Computed values

With r2SCAN, we obtain for Cd4Al6O12Te in I-43m (remark: signs depend on the cell's orientation) an electronic term of the EO tensor element r41 of 0.37 pm/V. With r2SCAN, we obtain for Mg2SiO4 in #36 (remark: signs depend on the cell's orientation) an electronic term of the EO tensor element r23 of 0.04 pm/V, an electronic term of the EO tensor element r13 of 0.09 pm/V, an electronic term of the EO tensor element r51 of 0.10 pm/V, an electronic term of the EO tensor element r42 of 0.04 pm/V and an electronic term of the EO tensor element r33 of 0.02 pm/V. With r2SCAN, we obtain for La3(TeO6)(BO3) in #173 (remark: signs depend on the cell's orientation) an electronic term of the EO tensor element r13 of -0.09 pm/V, an electronic term of the EO tensor element r51 of -0.09 pm/V, an electronic term of the EO tensor element r41 of 0.00 pm/V and an electronic term of the EO tensor element r33 of 0.03 pm/V. Calculations on K3VO(CO3)(O2)2 in Cm with r2SCAN (remark: signs depend on the cell's orientation) yield an electronic term of the EO tensor element r51 of -0.96 pm/V, an electronic term of the EO tensor element r11 of -1.54 pm/V, an electronic term of the EO tensor element r31 of -1.16 pm/V, an electronic term of the EO tensor element r13 of -0.97 pm/V, an electronic term of the EO tensor element r42 of -0.50 pm/V and an electronic term of the EO tensor element r23 of -0.49 pm/V. With r2SCAN, we obtain for BaAl2SiS6 in #1 (remark: signs depend on the cell's orientation) an electronic term of the EO tensor element r33 of -0.83 pm/V, an electronic term of the EO tensor element r21 of 0.76 pm/V, an electronic term of the EO tensor element r43 of 1.02 pm/V, an electronic term of the EO tensor element r22 of -0.82 pm/V, an electronic term of the EO tensor element r11 of -1.27 pm/V and an electronic term of the EO tensor element r62 of 0.78 pm/V. With r2SCAN, we obtain for Pb4TiO6 (lead titanium oxide) in #9 (remark: signs depend on the cell's orientation) an electronic term of the EO tensor element r33 of 1.28 pm/V, an electronic term of the EO tensor element r11 of -1.03 pm/V, an electronic term of the EO tensor element r23 of -0.34 pm/V, an electronic term of the EO tensor element r13 of 0.31 pm/V, an electronic term of the EO tensor element r62 of 0.41 pm/V and an electronic term of the EO tensor element r31 of 0.99 pm/V.